TiSn2S3Se3 [R3], sheet, 2 layers
functional: PBE+D3(BJ)
cleaving energy: 0.38 J/m2

Mo2Te3S [Cm], two-dimensional (2D) nanosheet, thickness 1 layer
functional: rVV10
cleaving energy: 0.44 J/m2

CdZnBr4 [C2/m], two-dimensional (2D) nanosheet, thickness 1 layer
functional: PBE+D3(BJ)
cleaving energy: 0.21 J/m2

Zr2Se3S3 [Pm], two-dimensional (2D) nanosheet, number of layers: 2
functional: PBE+D3(BJ)
cleaving energy: 0.42 J/m2

SnCuO2 [P4mm], two-dimensional (2D) nanosheet, thickness 1 layer
functional: PBE+D3(BJ)
remark: doubtful
cleaving energy: 0.37 J/m2

SbVC2 [R3m], two-dimensional (2D) nanosheet, thickness 1 layer
functional: PBE+D3(BJ)
cleaving energy: 0.44 J/m2

HfSn2Se6 [C2/m], two-dimensional (2D) nanosheet, thickness 1 layer
functional: PBE+D3(BJ)
cleaving energy: 0.37 J/m2

berndtite (tin(IV) sulfide) [P-3m1], two-dimensional (2D) nanosheet, thickness 1 layer
functional: PBE+D3(BJ)
cleaving energy: 0.32 J/m2

CdSnS2 [R3m], two-dimensional (2D) nanosheet, thickness 1 layer
functional: PET-OMat-S+D3(BJ) (machine-learned potential)
cleaving energy: 0.32 J/m2

GeSb2Te4 [R3m], sheet, 1 layer
functional: DFT (LDA)
cleaving energy: 0.39 J/m2

BaSnF4 [P4/nmm], sheet, 2 layers
functional: PBE+D3(BJ)
cleaving energy: 0.27 J/m2

In2SeS [R3m], two-dimensional (2D) nanosheet, thickness 1 layer
functional: BLYP+D3
cleaving energy: 0.45 J/m2

diphosphorus triselenide [P2_1/c], two-dimensional (2D) nanosheet, number of layers: 2
functional: PET-OMAD-S+D3(BJ) (machine-learned potential)
cleaving energy: 0.62 J/m2

Be2PI [R3m], sheet, 1 layer
functional: r²SCAN+D3(BJ)-ATM
cleaving energy: 0.30 J/m2

orthorhombic tin(II) selenide [Pnma], two-dimensional (2D) nanosheet, thickness 1 layer
functional: r²SCAN+rVV10
cleaving energy: 0.50 J/m2

vulcanite (copper(II) telluride) [Pmmn], two-dimensional (2D) nanosheet, number of layers: 2
functional: PBE+D3
cleaving energy: 0.46 J/m2

MnCrAl2O4Cl4 [Fmm2], two-dimensional (2D) nanosheet, thickness 1 layer
functional: r²SCAN+rVV10
cleaving energy: 0.24 J/m2

epsilon-gallium(II) telluride [P-6m2], two-dimensional (2D) nanosheet, number of layers: 2
functional: PET-OMAD-S+D3(BJ) (machine-learned potential)
cleaving energy: 0.52 J/m2

Li3AlGa2S6 [C2], two-dimensional (2D) nanosheet, number of layers: 2
functional: PET-OMat-S+D3(BJ) (machine-learned potential)
cleaving energy: 0.36 J/m2

graphite (C) [P63/mmc], sheet, 2 layers
functional: DFT (LDA)
cleaving energy: 0.15 J/m2

4Ha-niobium diselenide, two-dimensional (2D) nanosheet, thickness 1 layer
functional: PBE+D3(BJ)
cleaving energy: 0.62 J/m2

Hf4TiSnS12 [P-1], sheet, 1 layer
functional: MACE-MPA-0+D3(BJ) (machine-learned potential)
cleaving energy: 0.40 J/m2

FeNbSe4 [Cm], two-dimensional (2D) nanosheet, number of layers: 2
functional: PBE+D3(BJ)
remark: doubtful
cleaving energy: 0.53 J/m2

BiSbTe3 [P2/m], two-dimensional (2D) nanosheet, number of layers: 2
functional: PET-OMat-S+D3(BJ) (machine-learned potential)
cleaving energy: 0.39 J/m2